* MgCd3Sn2O8 in R-3m: PET-OMat-S+D3(BJ) (machine-learned potential) unit cell volume (hexagonal axes) 567.9 Å³, number of formula units Z 3
* Bi2NiMnO6 in P21/c: r²SCAN+rVV10 unit cell volume 227.4 Å³, number of formula units Z 2, volume per atom 11.37 Å³
* Ba2AlBiO6 in Fm-3m: HSE06 unit cell volume 529.8 Å³, number of atoms in the cell 40
* La2Ag2O5 in C2/m: PBEsol unit cell volume (18 atoms) 267.2 Å³
* NdOs4B4 in P42/n: PBE unit cell volume 232.6 Å³, number of atoms in the cell 18
* CsK2ScV2O8 in P-3m1: PET-OMat-S+D3(BJ) (machine-learned potential) unit cell volume (14 atoms) 228.2 Å³
* Rh2NbIn in Fm-3m: r²SCAN+rVV10 unit cell volume (Z = 4) 257.6 Å³
* MgZr8 in C2/m: r2SCAN unit cell volume 836.3 Å³, number of formula units Z 4, volume per atom 23.23 Å³
* Ir7Pd2 in P-62m: PBEsol unit cell volume (Z = 1) 128.6 Å³
* Ge3Si3C2 in Pmm2: N12 unit cell volume (8 atoms) 123.0 Å³
* KAgMn3Se4 in Cmm2: r²SCAN+rVV10 unit cell volume 968.0 Å³, number of formula units Z 4
* PdAu2TiO6 in C2/m: rev-vdW-DF2 unit cell volume (Z = 2) 258.0 Å³, volume per atom 12.90 Å³